| compound | symmetry | case | functional | remark | result |
|---|---|---|---|---|---|
| FePd2 | Immm | - | r2SCAN meta-GGA | - | magnetisation 1.06 T; spin polarisation at Fermi level -48 % |
| Ga2Pd2MgSc(0001) surface | P-3m1 | terminated by a half layer of Mg, with PdGa beneath | r2SCAN meta-GGA | - | tensile surface stress averaged over directions 0.2 N/m |
| BiCo2F9 | C2 | - | r2SCAN+U | without LO-TO splitting | highest zone-center phonon frequency 594 cm-1 |
| CdCo3Ca2 | R-3m | parallel (FM) spin order | r2SCAN meta-GGA | - | density of states within about 0.2 eV of the Fermi level 0.521 states/eV per atom; spin polarisation near the Fermi level -29.22 %; largest spin moment on one atom 1.693 μB |
| CaMgAuIn | C2/m | - | r2SCAN meta-GGA | - | interband ε2 (3 eV) 11; interband ε2 (5 eV) 3.6 |
| Dy5Ni2In4 | Pbam | - | r2SCAN meta-GGA | - | resistivity times mean free path along worst axis 46.2 ×10⁻¹⁶ Ω m² |
| Ca2SbSe | C2/m | - | r2SCAN+rVV10 | - | formation energy -1.60 eV/atom |
| ordered Mo0.5W0.5Fe2Pt3 | I4/mmm | - | TM | - | density of states within about 0.4 eV of the Fermi level 0.688 states/eV per atom; spin polarisation near the Fermi level -23.22 %; largest spin moment on one atom 3.036 μB |
| A15 SnMo3 | Pm-3n | tin-site titanium, on 1 of 8 sublattice sites | r2SCAN meta-GGA | - | density of states within about 0.4 eV of the Fermi level 0.563 states/eV per atom |
| La3SbN2 | Pmmn | at 600 K | r2SCAN meta-GGA | - | median free path (heat carriers) 5.8 nm; median speed (heat carriers) 1.8 km/s; median lifetime (heat carriers) 3.6 ps |
| pyrite-type zinc dioxide | - | - | HSE06+BSE | - | binding energy of the lowest direct exciton 1.239 eV; energy of the lowest bright exciton 3.346 eV; refractive index at 589 nm with excitons 1.927 |
| CrBa3Sb2O9 | P-3m1 | - | r2SCAN+U | - | states at the Fermi level per eV per atom of its element (Ba 5d) 0.001; states at the Fermi level per eV per atom of its element (Cr 3d) 0.31; states at the Fermi level per eV per atom of its element (Sb 5s) 0.16; states at the Fermi level per eV per atom of its element (Sb 5p) 0.026; states at the Fermi level per eV per atom of its element (O 2p) 0.035 |
| AuSrGe | P63/mmc | - | r2SCAN meta-GGA | - | quadrupole coupling size (Ge) 8.18 MHz; highest NQR line (Ge) 1.36 MHz |
| RbN3(101) (I4/mcm)/ZrSiO4(110) (I41/amd) interface | - | - | r2SCAN+rVV10 | - | work of separation 0.77 J/m²; shortest distance across 2.34 Å; interface dipole -1.49 eV |
| OsLi6RbO6 | R-3m | - | r2SCAN meta-GGA | - | electron density of states mass 17 m_e; effective density of conduction states at 300 K 1.8e+21 per cm³; distance to the next conduction band of its spin 0.00 eV; hole mass 24 m_e; hole density of states mass 29 m_e; effective density of valence states at 300 K 3.8e+21 per cm³ |
| Co2B(110) (I4/mcm)/TiC(100) (Fm-3m) interface | - | - | r2SCAN+rVV10 | - | work of separation 3.71 J/m²; shortest distance across 1.97 Å; contact potential 0.0609 eV |
| Co2YP2 | P4/nmm | - | r2SCAN meta-GGA | - | log moment slope with log volume 2.62; hydrostatic bulk modulus 166 GPa |
| IrTiP | P21/m | - | r2SCAN meta-GGA | - | permittivity at 633 nm (ε1) 8.9; permittivity at 633 nm (ε2) 26 |
| K12Rb2Se7 | P-6 | - | r2SCAN meta-GGA | - | shear modulus 7 GPa; Young's modulus 19 GPa |
| MgYSe2 | R3m | - | r2SCAN meta-GGA | - | plasma frequency 0.69 eV; rms Fermi velocity 2.11 ×10⁵ m/s; resistivity times mean free path 262 ×10⁻¹⁶ Ω m²; lowest plasma frequency 0.49 eV; highest plasma frequency 0.77 eV; resistivity times mean free path along best axis 203 ×10⁻¹⁶ Ω m² |
| Sc2Ru3Al | Cmmm | - | r2SCAN meta-GGA | - | permittivity at 633 nm (ε1) -0.23; permittivity at 633 nm (ε2) 7.6 |
| D023-VAl3 | I4/mmm | - | r2SCAN meta-GGA | - | interband ε2 (3 eV) 17; interband ε2 (5 eV) 17 |
| Y2Sc2BiSb | I4mm | - | r2SCAN+rVV10 | - | states at Fermi level with spin-orbit coupling 0.78 per eV per atom |
| ZnSrB2O5 | C2 | - | r2SCAN meta-GGA | signs depend on the cell's orientation | Pockels coefficient (r41) 1.29 pm/V; Pockels coefficient (r52) 1.22 pm/V; Pockels coefficient (r12) -1.12 pm/V; Pockels coefficient (r32) -0.92 pm/V; Pockels coefficient (r63) 0.84 pm/V; Pockels coefficient (r61) -0.80 pm/V |